Simulation summary

Crystal & Space group & Functional & Remark & Result & experimental value \\
\hline
ZnYPO & No. 166 & DFT-r2SCAN & - & formation energy relative to the convex hull 0.0 meV/atom; cohesive energy Ec 5.04 eV atom⁻¹; D_calc 5.09 g/cm3 & - \\
CuMgPu2O8 & Cmmm & r2SCAN+U & - & formation energy relative to the convex hull 121 meV/atom; D_calc 8.03 g/cm3 & - \\
Cs2NaPuCl6 & I4/m & r2SCAN+rVV10 & - & formation energy relative to the convex hull 0.0 meV/atom; cohesive energy Ec 3.85 eV atom⁻¹; D_calc 3.96 g/cm3 & - \\
C24H34O6 & C2 & r2SCAN+rVV10 & - & formation energy relative to the convex hull 192 meV/atom; cohesive energy Ec 4.62 eV atom⁻¹; D_calc 1.27 g/cm3 & - \\
C16H12CdN6O4 & No. 15 & r2SCAN+rVV10 & - & formation energy relative to the convex hull 205 meV/atom; cohesive energy Ec 5.16 eV atom⁻¹; D_calc 2.01 g/cm3 & - \\
MgGaAs & C2 & DFT-r2SCAN & - & formation energy relative to the convex hull 117 meV/atom; cohesive energy Ec 2.90 eV atom⁻¹; D_calc 4.18 g/cm3 & - \\
La2OBr3 & No. 12 & r2SCAN+rVV10 & - & formation energy relative to the convex hull 25 meV/atom; cohesive energy Ec 5.31 eV atom⁻¹; D_calc 5.26 g/cm3 & - \\
ThBa2I8 & No. 12 & r2SCAN+rVV10 & - & formation energy relative to the convex hull 72 meV/atom; cohesive energy Ec 3.75 eV atom⁻¹; D_calc 4.84 g/cm3; formation energy E_f calculated with spin–orbit coupling (SOC) -1.692 eV atom⁻¹ & - \\
ZrO2 & Pnma & DFT-r2SCAN & - & formation energy relative to the convex hull 29 meV/atom; cohesive energy Ec 7.50 eV atom⁻¹; D_calc 5.98 g/cm3 & ZrO2 (monoclinic, P21/c): cohesive energy 7.562 eV per atom (0 K); ZrO2 (phase not stated): density 6.1 g/cm³ (structural zirconia ceramic) \\
Cd5GeCl12 & No. 12 & r2SCAN+rVV10 & - & formation energy relative to the convex hull 18 meV/atom; cohesive energy Ec 2.80 eV atom⁻¹; D_calc 3.94 g/cm3 & - \\
OsCrSrO6 & No. 149 & DFT-r2SCAN & - & formation energy relative to the convex hull 66 meV/atom; cohesive energy Ec 5.39 eV atom⁻¹; D_calc 5.87 g/cm3; formation energy E_f calculated with spin–orbit coupling (SOC) -2.010 eV atom⁻¹ & - \\
Na3(NH)(NH2) & Pm & DFT-r2SCAN & - & formation energy relative to the convex hull 15 meV/atom; cohesive energy Ec 2.79 eV atom⁻¹; D_calc 1.67 g/cm3 & - \\
tetragonal potassium antimony hexafluoride & No. 132 & DFT-r2SCAN & - & formation energy relative to the convex hull 0.0 meV/atom; cohesive energy Ec 3.86 eV atom⁻¹; D_calc 3.44 g/cm3; formation energy E_f calculated with spin–orbit coupling (SOC) -2.767 eV atom⁻¹ & KSbF6 (cubic, Ia-3): density 3.457 g/cm³ \\
Ra2H3Cl & No. 164 & DFT-r2SCAN & - & formation energy relative to the convex hull 6 meV/atom; cohesive energy Ec 3.03 eV atom⁻¹; D_calc 5.96 g/cm3; formation energy E_f calculated with spin–orbit coupling (SOC) -1.153 eV atom⁻¹ & - \\
Mo2Mn2NaO10H3 & No. 12 & r2SCAN+U & - & formation energy relative to the convex hull 0.0 meV/atom; D_calc 3.79 g/cm3 & - \\
FeLaRaO4 & No. 107 & r2SCAN+U & - & formation energy relative to the convex hull 46 meV/atom; D_calc 7.42 g/cm3; formation energy E_f calculated with spin–orbit coupling (SOC) -2.779 eV atom⁻¹ & - \\
TmSrNaCl6 & No. 163 & r2SCAN+rVV10 & 4f levels left out & formation energy relative to the convex hull 29 meV/atom; D_calc 3.25 g/cm3 & - \\
Hg6TlSe4Br5 & No. 87 & r2SCAN+rVV10 & - & formation energy relative to the convex hull 1 meV/atom; cohesive energy Ec 2.07 eV atom⁻¹; D_calc 7.65 g/cm3; formation energy E_f calculated with spin–orbit coupling (SOC) -0.493 eV atom⁻¹ & - \\
GaInSr2O5 & No. 36 & DFT-r2SCAN & - & formation energy relative to the convex hull 21 meV/atom; cohesive energy Ec 5.04 eV atom⁻¹; D_calc 5.95 g/cm3 & - \\
TaCrCa2O6 & No. 12 & r2SCAN+U & - & formation energy relative to the convex hull 15 meV/atom; D_calc 5.88 g/cm3; formation energy E_f calculated with spin–orbit coupling (SOC) -3.188 eV atom⁻¹ & - \\
RhKCsF6 & No. 149 & DFT-r2SCAN & - & formation energy relative to the convex hull 54 meV/atom; cohesive energy Ec 3.77 eV atom⁻¹; D_calc 3.25 g/cm3 & - \\
ordered KI0.5Br0.5 & No. 166 & r2SCAN+rVV10 & - & formation energy relative to the convex hull 6 meV/atom; cohesive energy Ec 3.03 eV atom⁻¹; D_calc 3.05 g/cm3; formation energy E_f calculated with spin–orbit coupling (SOC) -1.822 eV atom⁻¹ & - \\
BaSiTeO6 & No. 163 & DFT-r2SCAN & - & formation energy relative to the convex hull 18 meV/atom; cohesive energy Ec 5.18 eV atom⁻¹; D_calc 5.14 g/cm3; formation energy E_f calculated with spin–orbit coupling (SOC) -2.281 eV atom⁻¹ & - \\
ReGaSi & P4/nmm & DFT-r2SCAN & - & formation energy relative to the convex hull 0.0 meV/atom; cohesive energy Ec 5.34 eV atom⁻¹; D_calc 11.55 g/cm3; formation energy E_f calculated with spin–orbit coupling (SOC) -0.295 eV atom⁻¹ & - \\
GaMg2CuSe4 & No. 121 & DFT-r2SCAN & - & formation energy relative to the convex hull 30 meV/atom; cohesive energy Ec 3.53 eV atom⁻¹; D_calc 4.30 g/cm3 & - \\
ErPm3Na4S8 & No. 166 & DFT-r2SCAN & - & formation energy relative to the convex hull 5 meV/atom; D_calc 4.18 g/cm3 & - \\
PtAgRbF6 & No. 149 & DFT-r2SCAN & - & formation energy relative to the convex hull 28 meV/atom; cohesive energy Ec 3.51 eV atom⁻¹; D_calc 4.80 g/cm3; formation energy E_f calculated with spin–orbit coupling (SOC) -1.908 eV atom⁻¹ & - \\
GaPb2LiBr6 & No. 146 & r2SCAN+rVV10 & - & formation energy relative to the convex hull 84 meV/atom; cohesive energy Ec 3.00 eV atom⁻¹; D_calc 5.04 g/cm3; formation energy E_f calculated with spin–orbit coupling (SOC) -0.971 eV atom⁻¹ & - \\
PaAgCaS4 & No. 74 & r2SCAN+rVV10 & - & formation energy relative to the convex hull 40 meV/atom; cohesive energy Ec 5.10 eV atom⁻¹; D_calc 4.76 g/cm3; formation energy E_f calculated with spin–orbit coupling (SOC) -1.603 eV atom⁻¹ & - \\
RhLuO3 perovskite & - & DFT-r2SCAN & - & formation energy relative to the convex hull 0.0 meV/atom; cohesive energy Ec 6.07 eV atom⁻¹; D_calc 9.79 g/cm3 & - \\
ordered Mg0.5Hg0.5S & No. 156 & DFT-r2SCAN & - & formation energy relative to the convex hull 89 meV/atom; cohesive energy Ec 2.89 eV atom⁻¹; D_calc 5.54 g/cm3; formation energy E_f calculated with spin–orbit coupling (SOC) -0.874 eV atom⁻¹ & - \\
C13H11CoNO6 & No. 2 & r2SCAN+rVV10 & - & formation energy relative to the convex hull 163 meV/atom; cohesive energy Ec 5.22 eV atom⁻¹; D_calc 1.88 g/cm3 & - \\